BeB12N2 in R-3m, no. 166 | diffusion Monte Carlo on cohesion (with LDA's fixed nodes) | cohesive energy by diffusion Monte Carlo: 6.19 eV per atom